First-principles data

According to r2SCAN+rVV10 with HSE06 band edges, interstitial H in PdSe2 (space group P21/c) (remark: further charges may be stable) has a trap level E_t − E_v (+/-) of 0.66 eV and a trap depth E_c − E_t (+/-) of 0.38 eV. According to r2SCAN+rVV10 with HSE06 band edges, N_Se in InCdAgSe3 (space group Cm) (2a site at (0.17, 0, 0.9)) has a trap level E_t − E_v (0/-) of 0.04 eV and a trap depth E_c − E_t (0/-) of 0.70 eV. According to r2SCAN, the O_C–N_C pair in 4H-carborundum (space group P63mc) has a trap level E_t − E_v (3+/2+) of 1.22 eV, a trap level E_t − E_v (2+/+) of 1.37 eV and a trap level E_t − E_v (+/-) of 2.45 eV. According to r2SCAN+rVV10 with HSE06 band edges, N_Se in Sb4P6Se18 (space group P21/c) (at (0.13, 0.15, 0.06) on a 4e lattice site) (remark: further charges may be stable) has a trap level E_t − E_v (0/-) of 0.24 eV and a trap depth E_c − E_t (0/-) of 1.83 eV. According to HSE06, Ni_Nb in NbAg3S4 (space group P-43m) (remark: further charges may be stable) has a trap level E_t − E_v (0/-) of 0.73 eV, a trap depth E_c − E_t (0/-) of 1.83 eV, a trap level E_t − E_v (-/2-) of 2.01 eV, a trap depth E_c − E_t (-/2-) of 0.55 eV, a trap level E_t − E_v (2-/3-) of 2.42 eV and a trap depth E_c − E_t (2-/3-) of 0.14 eV. At the r2SCAN level, the C_i–Sn_C pair in diamond (carbon) (remark: Sn_C–C_i(-1) may not be converged; Sn_C–C_i(-2) may not be converged) shows a trap level E_t − E_v (-/2-) of 4.56 eV. At the DD-RSH-CAM level, Pm_Na in Na2KBO3 (space group Pmmn) (remark: further charges may be stable; 4f levels left out) shows a trap level E_t − E_v (2+/+) of 5.66 eV, a trap depth E_c − E_t (2+/+) of 1.91 eV, a trap level E_t − E_v (+/0) of 6.70 eV and a trap depth E_c − E_t (+/0) of 0.87 eV. At the r2SCAN+rVV10 with HSE06 band edges level, La_Sr in Ca3SrTe4 (space group Cmmm) shows a trap level E_t − E_v (+/0) of 2.25 eV and a trap depth E_c − E_t (+/0) of 0.06 eV. At the HSE06 level, the Zn_In–Ge_In pair in bixbyite diindium trioxide (space group Ia-3) shows a trap level E_t − E_v (+/0) of 0.52 eV and a trap depth E_c − E_t (+/0) of 2.08 eV. According to HSE06, interstitial O in Y2WO6 (space group P212121) has a trap level E_t − E_v (2+/+) of 1.39 eV, a trap depth E_c − E_t (2+/+) of 3.60 eV, a trap level E_t − E_v (+/0) of 1.67 eV, a trap depth E_c − E_t (+/0) of 3.32 eV, a trap level E_t − E_v (0/2-) of 2.73 eV and a trap depth E_c − E_t (0/2-) of 2.25 eV. At the PBE0 level, the Y_Hf–Mg_Hf pair in polar orthorhombic hafnium(IV) oxide (space group Pca21) shows a trap level E_t − E_v (0/-) of 1.31 eV and a trap level E_t − E_v (-/3-) of 2.02 eV. At the r2SCAN with HSE06 band edges level, O_F in Pb2(SO4)F2 (lead fluoride sulfate) (space group C2/c) shows a trap level E_t − E_v (0/-) of 0.96 eV and a trap depth E_c − E_t (0/-) of 4.10 eV. At the DD-RSH-CAM level, Sr_Cu in CuSr2O2Br (space group R-3m) shows a trap level E_t − E_v (+/0) of 4.34 eV, a trap depth E_c − E_t (+/0) of 1.18 eV, a trap level E_t − E_v (0/-) of 4.75 eV and a trap depth E_c − E_t (0/-) of 0.77 eV. At the r2SCAN with HSE06 band edges level, V_Ti in BaTi5O11 (barium pentatitanate) (space group P21/c) (at (0.49, 0.17, 0.07) on a 4e lattice site) shows a trap level E_t − E_v (2+/0) of 1.00 eV, a trap depth E_c − E_t (2+/0) of 3.28 eV, a trap level E_t − E_v (0/-) of 1.45 eV and a trap depth E_c − E_t (0/-) of 2.84 eV. According to r2SCAN with HSE06 band edges, Zn on Se's site in ZnBe2Se3 (space group Cc) (site 4a at 0.1 0.42 0.37) (remark: further charges may be stable) has a trap level E_t − E_v (-/2-) of 3.40 eV and a trap depth E_c − E_t (-/2-) of 0.14 eV. According to r2SCAN with HSE06 band edges, F_O in apatite-type strontium vanadate fluoride (12i site at (0.09, 0.34, 0.57)) (remark: further charges may be stable) has a trap level E_t − E_v (+/0) of 3.75 eV and a trap depth E_c − E_t (+/0) of 1.91 eV. According to r2SCAN with HSE06 band edges, Sn_Si in SnBaSi3O9 (space group P-6c2) has a trap level E_t − E_v (+/0) of 0.91 eV, a trap depth E_c − E_t (+/0) of 4.89 eV, a trap level E_t − E_v (0/-) of 4.93 eV, a trap depth E_c − E_t (0/-) of 0.87 eV, a trap level E_t − E_v (-/2-) of 5.04 eV and a trap depth E_c − E_t (-/2-) of 0.75 eV. At the HSE06 level, As_Ge in Sr2GeO4 (strontium orthogermanate) (space group P21/c) shows a trap level E_t − E_v (+/-) of 4.11 eV and a trap depth E_c − E_t (+/-) of 1.42 eV. At the r2SCAN+rVV10 with HSE06 band edges level, V_Te in CdHg2Te3 (space group Cc) (4a site at (0.37, 0.42, 0.12)) (remark: further charges may be stable) shows a trap level E_t − E_v (2+/0) of 0.29 eV and a trap depth E_c − E_t (2+/0) of 0.19 eV. According to HSE06, the Y_Hf–La_Zr pair in HfZrO4 (hafnium zirconate) (space group Pc) (compositionally ordered alloy) has a trap level E_t − E_v (0/2-) of 1.08 eV and a trap depth E_c − E_t (0/2-) of 4.51 eV. At the DD-RSH-CAM level, V_Te in Cd2TeSe (space group I-42d) (remark: further charges may be stable) shows a trap level E_t − E_v (2+/0) of 1.32 eV and a trap depth E_c − E_t (2+/0) of 0.57 eV. According to r2SCAN+rVV10 with HSE06 band edges, S_i in InBiS3 (space group P21/m) (remark: further charges may be stable) has a trap level E_t − E_v (2+/0) of 0.79 eV, a trap depth E_c − E_t (2+/0) of 1.18 eV, a trap level E_t − E_v (0/2-) of 1.42 eV and a trap depth E_c − E_t (0/2-) of 0.55 eV. According to r2SCAN with HSE06 band edges, V_Bi in In4Bi3S10 (space group P-1) (2i site at (0.08, 0.25, 0.12)) (remark: further charges may be stable) has a trap level E_t − E_v (3+/+) of 0.38 eV, a trap depth E_c − E_t (3+/+) of 1.20 eV, a trap level E_t − E_v (+/-) of 0.59 eV and a trap depth E_c − E_t (+/-) of 0.99 eV. According to DD-RSH-CAM, H_i in SrBa2SeO6 (space group Fm-3m) has a trap level E_t − E_v (+/-) of 4.35 eV and a trap depth E_c − E_t (+/-) of 1.90 eV.